Formula & Space group & Functional & Result \\
\hline
Ge1 Mn4 Se2 & C2/m & HSE06 hybrid DFT & calculated min. direct gap 1.85 eV \\
Ca2AcRuO6 & Pc & HSE06 hybrid DFT & calculated min. direct gap 2.88 eV \\
Mg2 N3 V1 & Cmc2$_1$ & HSE06 hybrid DFT & calculated min. direct gap 3.43 eV \\
Be1 Co1 Ga1 Ti1 & F$\bar{4}$3m & HSE06 hybrid DFT & calculated min. direct gap 1.83 eV; calculated band-gap energy (incl. SOC) 0.77 eV \\